Computed values

Compound, Space group, Functional, Result
SrLu2S4, Pnma, "the study of doping limits (r²SCAN, against HSE06's band edges)", n-type pinning energy below the CBM -0.83 eV; p-type Fermi-level pinning energy above the valence-band maximum 0.43 eV; doping limit (lesser of n-type and p-type) -0.83 eV
MgTa2O6, P42/mnm, "the study of doping limits (r²SCAN, against HSE06's band edges)", n-type pinning energy below the CBM 0.18 eV; p-type Fermi-level pinning energy above the valence-band maximum 1.76 eV